Computed values

Formula & Symmetry & Method & Remark & Result \\
\hline
full-Heusler Fe2TiSi & - & r²SCAN + spin-orbit coupling & The undoped crystal's own electrons and holes change the coefficient by 10 μV/K or more up to 10¹⁸ per cm³ at 600 K and up to 10¹⁹ at 900 K, and the second set's often at heavier doping and lower temperature too. Those values hang on the gap, and on giving electrons and holes the same relaxation time & thermoelectric power of the undoped crystal at 600 K with density-of-states scattering 634 μV/K; thermoelectric power of the undoped crystal at 900 K with density-of-states scattering 423 μV/K \\
K2Pb2O3 & I213 & r²SCAN + spin-orbit coupling & - & thermoelectric power of the undoped crystal at 900 K with density-of-states scattering 440 μV/K \\
IrSi3P3 & P21, #4 & r²SCAN + spin-orbit coupling & - & thermoelectric power of the undoped crystal at 900 K with density-of-states scattering -628 μV/K \\
CdAlSbTe & R3m, #160 & HSE06 + spin-orbit coupling & - & thermoelectric power of the undoped crystal at 900 K with density-of-states scattering -810 μV/K \\
HfTiS4 & C2/m, #12 & r²SCAN + spin-orbit coupling & The undoped crystal's own electrons and holes change the coefficient by 10 μV/K or more up to 10¹⁸ per cm³ at 600 K and up to 10¹⁹ at 900 K, and the second set's often at heavier doping and lower temperature too. Those values hang on the gap, and on giving electrons and holes the same relaxation time. r2SCAN usually makes a gap too narrow. HSE06 gives these bands a gap of 1.09 eV & thermoelectric power of the undoped crystal at 300 K with density-of-states scattering -251 μV/K; thermoelectric power of the undoped crystal at 600 K with density-of-states scattering 121 μV/K; thermoelectric power of the undoped crystal at 900 K with density-of-states scattering 174 μV/K \\
B2 TiFe & - & r²SCAN + spin-orbit coupling & The undoped crystal's own electrons and holes change the coefficient by 10 μV/K or more up to 10²¹ per cm³ at 300 K, up to 10²¹ at 600 K and up to 10²¹ at 900 K, and the second set's often at heavier doping and lower temperature too. Those values hang on the overlap, and on giving electrons and holes the same relaxation time. HSE06 gives these bands no gap & thermoelectric power of the undoped crystal at 300 K with density-of-states scattering 6 μV/K; thermoelectric power of the undoped crystal at 600 K with density-of-states scattering 11 μV/K; thermoelectric power of the undoped crystal at 900 K with density-of-states scattering 18 μV/K \\
platinum diselenide & R-3m, #166 & r²SCAN + spin-orbit coupling & The undoped crystal's own electrons and holes change the coefficient by 10 μV/K or more up to 10¹⁹ per cm³ at 300 K, up to 10²⁰ at 600 K and up to 10²⁰ at 900 K, and the second set's often at heavier doping and lower temperature too. Those values, of which some even have their sign reversed, hang on the gap, and on giving electrons and holes the same relaxation time. r2SCAN usually makes a gap too narrow. HSE06 gives these bands a gap of 0.46 eV & thermoelectric power of the undoped crystal at 300 K with density-of-states scattering -94 μV/K; thermoelectric power of the undoped crystal at 600 K with density-of-states scattering -22 μV/K \\
As2Se2S & R-3m, #166 & HSE06 + spin-orbit coupling & - & thermoelectric power of the undoped crystal at 600 K with density-of-states scattering -635 μV/K; thermoelectric power of the undoped crystal at 900 K with density-of-states scattering -418 μV/K \\
Au2AsP2 & C2/m & HSE06 + spin-orbit coupling & - & thermoelectric power of the undoped crystal at 300 K with density-of-states scattering -81 μV/K; thermoelectric power of the undoped crystal at 600 K with density-of-states scattering -79 μV/K; thermoelectric power of the undoped crystal at 900 K with density-of-states scattering -76 μV/K \\
mercury telluride & P3221, #154 & r²SCAN + spin-orbit coupling & The undoped crystal's own electrons and holes change the coefficient by 10 μV/K or more up to 10¹⁸ per cm³ at 600 K and up to 10¹⁹ at 900 K, and the second set's often at heavier doping and lower temperature too. Those values, of which some even have their sign reversed, hang on the gap, and on giving electrons and holes the same relaxation time. r2SCAN usually makes a gap too narrow. HSE06 gives these bands a gap of 0.89 eV & thermoelectric power of the undoped crystal at 600 K with density-of-states scattering -512 μV/K; thermoelectric power of the undoped crystal at 900 K with density-of-states scattering -336 μV/K \\
In2SiS3 & P-1, #2 & r²SCAN + spin-orbit coupling & The undoped crystal's own electrons and holes change the coefficient by 10 μV/K or more up to 10¹⁸ per cm³ at 900 K, and the second set's often at heavier doping and lower temperature too. Those values hang on the gap, and on giving electrons and holes the same relaxation time. r2SCAN usually makes a gap too narrow. HSE06 gives these bands a gap of 1.02 eV & thermoelectric power of the undoped crystal at 600 K with density-of-states scattering 269 μV/K; thermoelectric power of the undoped crystal at 900 K with density-of-states scattering 225 μV/K \\
NbSe2Cl2 & P-1, #2 & HSE06 + spin-orbit coupling & - & thermoelectric power of the undoped crystal at 900 K with density-of-states scattering -314 μV/K \\
HgCdTeSe & R3m, #160 & HSE06 + spin-orbit coupling & - & thermoelectric power of the undoped crystal at 300 K with density-of-states scattering -192 μV/K; thermoelectric power of the undoped crystal at 600 K with density-of-states scattering -113 μV/K; thermoelectric power of the undoped crystal at 900 K with density-of-states scattering -88 μV/K \\
CaAg2Te2 & P-3m1, #164 & r²SCAN + spin-orbit coupling & - & thermoelectric power of the undoped crystal at 900 K with density-of-states scattering -690 μV/K \\
scandium(III) sulfide & C2/c, #15 & HSE06 + spin-orbit coupling & - & thermoelectric power of the undoped crystal at 900 K with density-of-states scattering -404 μV/K \\
SrMg5Bi4 & P-3m1, #164 & HSE06 + spin-orbit coupling & - & thermoelectric power of the undoped crystal at 900 K with density-of-states scattering -18 μV/K \\